DFT results

Formula	Symmetry	Case	Functional	Remark	Result
diamond cubic silicon	-	interstitial chromium complexed with gold on a lattice site (Cr_i–Au_Si)	DFT (r2SCAN)	-	(0/+) donor level above the valence band 0.12 eV; (-/0) acceptor level above the valence band 0.83 eV
CsLiNd2Se4	Cmcm	-	hybrid DFT (HSE06)	4f levels left out	calculated bandgap energy 2.2 eV
SrIn2P2(0001) on Ca2PI(0001), fit 2	-	-	r²SCAN+rVV10	-	interface separation energy 0.569 J m-2; shortest distance across the interface 2.88 Å; interface dipole (ID) 0.211 eV
C16H22O8	P-1	at 2 GPa	rVV10	doubtful: two programs disagree under rVV10	harmonic average of the effective mass of holes over crystal directions 2.147 m_e
Au2Zn2In	P4/mbm, no. 127	-	DFT (r2SCAN)	-	ratio of absorption cross-section to particle volume for a small sphere suspended in water at wavelengths of 400 to 700 nm 7.9 μm²/μm³; ratio of absorption cross-section to particle volume for a small sphere suspended in water at wavelengths of 700 to 1350 nm 2.0 μm²/μm³
PbInAsSe	R3m, no. 160	-	DD-RSH-CAM	-	calculated minimum direct energy gap 1.363 eV
BaNb7O9	P4/mmm, no. 123	-	DFT (r2SCAN)	-	Tc with μ* = 0.10 0.16 K; Tc with μ* = 0.16 0.00 K
CaTiS3	Pnma	-	r²SCAN + SOC	-	energy separation between the VBM and the split-off band 0.10 eV; spin splitting ΔEVB 0.00 meV; spin-splitting parameter α of the valence band 0.00 eV Å; magnitude of the conduction-band spin splitting 0.00 meV; CB spin-splitting coefficient α 0.00 eV Å